First-principles data

* orthorhombic SbF3 in Ama2, no. 40: PBE0 theoretical minimum direct band gap 6.94 eV
* tetragonal ordered Hf0.25Zr0.75O2 in I-42m, no. 121, chlorine-on-oxygen substitution (ClO), Wyckoff position 8i (0.25, 0.25, 0.85): r²SCAN with HSE06 band edges (+/-) thermodynamic transition level above the valence band edge 4.96 eV, (+/-) thermodynamic transition level below the conduction band edge 0.87 eV
* monoclinic Sc2Ti2O7 in C2/m, no. 12: r2SCAN D_calc 3.43 g/cm³, cohesive energy (E_coh) 6.95 eV/atom
* rhombohedral CaLaAsTe in R3m, no. 160, in the unit cell of CaLaAsSe: PBEsol (remark: doubtful) average electronic part of the relative permittivity 11.96, polarization-averaged long-wavelength refractive index 3.459
* La5CTe4 in I4: r²SCAN+rVV10 colour parameter L* 56, CIELAB a* 0.00, b* value -3, chroma (C*_ab) 3
* Tl2Cu2NiF6 in C2/m: HSE06 theoretical VBM–CBM gap 3.04 eV
* Co2SiGe in Cm: r²SCAN+rVV10 (remark: doubtful: it includes the strain energy of another functional's geometry) formation energy -0.23 eV/atom
* tetragonal ordered Ba0.75Ca0.25B6 in P4/mmm, no. 123: r2SCAN bulk modulus K 151 GPa
* W6Mo in R-3: r2SCAN shear modulus of elasticity 157 GPa, E-modulus 403 GPa, Poisson coefficient 0.29, D_calc 17.9 g/cm³, incompressibility K 313 GPa, universal elastic anisotropy index 0.04
* tetragonal Rb3Ta2NCl10 in I4/mmm, no. 139: r²SCAN+rVV10 mean atoms-in-molecules (AIM) charge on Rb 0.89 e, mean atoms-in-molecules (AIM) charge on Ta 2.62 e, mean atoms-in-molecules (AIM) charge on N -1.28 e, mean atoms-in-molecules (AIM) charge on Cl -0.66 e
* monoclinic Pb6SSe3Te2 in C2/m, no. 12: PBEsol mean atomic volume 29.6 Å^3/atom
* cubic ScV2Al20 in Fd-3m, no. 227: r2SCAN formation energy -0.18 eV/atom
* YPdSi2 in Pnma: r2SCAN occupation n_4d per Y atom 2.2, Y 4d-band center vs. E_F (occupied states) -2.80 eV, occupation n_4d per Pd atom 9.3, Pd 4d-band center vs. E_F (occupied states) -4.14 eV, occupation n_3p per Si atom 2.9, Si 3p-band center vs. E_F (occupied states) -3.91 eV
* hexagonal VSn2 in P6222, no. 180: r2SCAN V 3d projected DOS at the Fermi level (states/eV per V atom) 1.58, Sn 5s projected DOS at the Fermi level (states/eV per Sn atom) 0.092, Sn 5p projected DOS at the Fermi level (states/eV per Sn atom) 0.17
* amorphous Sc2O3, interstitial aluminum atom (Al_i): HSE06 (remark: this method missed its lab check; a learned potential made the glass) σ of the vertical level E − E_V over sites, q = +1 → +2 0.30 eV
* monoclinic CdBiSb in C2/m, no. 12: r²SCAN+rVV10 mean Cd Bader volume 23.9 Å³, mean Bi Bader volume 30.8 Å³, mean Sb Bader volume 31.4 Å³
* orthorhombic ordered Hf0.5Zr0.5Ni in Amm2, no. 38: PBEsol frequency of the lowest Γ-point optical mode (negative values denote imaginary frequencies) 107.1 cm-1, EPC constant λ 0.352, mean free path l_e of conduction electrons at 300 K 5.880 nm
* LiScRhSb in F-43m: BLYP m_h* (harmonic average over directions) 0.335 m₀, VRH shear modulus G 41.09 GPa, Young's modulus E in the Hill approximation 108.5 GPa, C11 132.2 GPa, C12 84.50 GPa
* orthorhombic Ca4(CN2)N2 in Pnma, no. 62: r2SCAN mean atomic volume 15.6 Å^3/atom
* triclinic C8H12ClNO6 in P-1, no. 2: r²SCAN+rVV10 shifted to the HSE06 gap threshold energy for direct absorption of 1 per micrometer 5.06 eV, theoretical energy difference ΔE (absorption onset minus band gap) 0.03 eV, threshold energy for direct absorption of 10 per micrometer 5.06 eV, direct-transition absorption coefficient α(589 nm) 0.00 per μm, ideal solar cell efficiency for a 0.5 μm thick absorber with direct absorption only 0.0 %
* triclinic Sb2O(SO4)(TeO3) in P-1, no. 2, holes: r²SCAN+SOC thermoelectric power (TEP) at 900 K with doping of 1e+18 per cubic centimetre 740 μV/K, thermoelectric power (TEP) at 900 K with doping of 1e+19 per cubic centimetre 542 μV/K, thermoelectric power (TEP) at 900 K with doping of 1e+20 per cubic centimetre 345 μV/K, thermoelectric power (TEP) at 900 K with doping of 1e+21 per cubic centimetre 159 μV/K
* monoclinic CuInI4 in C2/m, no. 12, under an applied pressure of 4 GPa: HSE06 theoretical direct band gap 0.624 eV
* triclinic C11H15BO3 in P-1, no. 2: r²SCAN+rVV10 DOS effective mass m_d* of the conduction band 16 m₀, conduction-band effective DOS at 300 K 1.6e+21 per cm³, energy difference between the first and second conduction bands 0.00 eV, hole eff. mass 22 m₀, DOS effective mass m*_DOS (holes) 16 m₀, effective DOS N_v (T = 300 K) 1.7e+21 per cm³
* rhombohedral K3Ag3As2 in R-3m, no. 166, germanium-on-arsenic substitution (GeAs): r²SCAN+rVV10 with HSE06 band edges unpaired-electron count n_unp at a net charge of +1 2, unpaired-electron count n_unp at a net charge of 0 1, unpaired-electron count n_unp at a net charge of -1 0.00
* rhombohedral Au2SnSb in R3m, no. 160: HSE06 (remark: doubtful: it includes the strain energy of another functional's geometry) formation energy 0.01 eV/atom
* amorphous silicon strontium tantalum oxide (Si0.58Sr0.23Ta0.19O1.865): HSE06 (remark: a learned potential made the glass) theoretical energy gap including band tails 5.279 eV
* tetragonal Ti5Fe4Cu in P4/mmm, no. 123: r2SCAN reflectance at 450 nm 51 %, reflectance at 550 nm 51 %, reflectance at 633 nm 54 %, reflectance at 650 nm 54 %
* monoclinic CaY2Zr3N6 in C2/m, no. 12: r2SCAN C44 161 GPa, C55 149 GPa, C66 143 GPa, C15 7.4 GPa, C25 -3.5 GPa, C35 -2.4 GPa
* monoclinic BiTeO4F in C2/m, no. 12: r2SCAN formation energy -1.26 eV/atom
* monoclinic Ba2V3O9 in P21, no. 4, +1.5% strain applied along the [001] axis: r2SCAN frequency of the lowest Γ-point optical mode (negative values denote imaginary frequencies) 48.45 cm-1
* triclinic LiHCO3 in P-1, no. 2: r²SCAN+rVV10 principal component of the electric field gradient at the lithium site -0.052 ×10²¹ V/m², asymmetry parameter η of the Li EFG tensor 0.79, modulus of the lithium nuclear quadrupole coupling e²Qq/h 0.050 MHz, highest nuclear quadrupole resonance frequency of lithium 0.027 MHz, principal component of the electric field gradient at the hydrogen site 2.05 ×10²¹ V/m², asymmetry parameter η of the H EFG tensor 0.22
* monoclinic Ca3Al2As4 in C2/c, no. 15, at T = 300 K: r2SCAN κ_lat (a axis) 2.1 W m-1 K-1, κ_ph ∥ b 2.3 W m-1 K-1, LTC along the c-axis 1.8 W m-1 K-1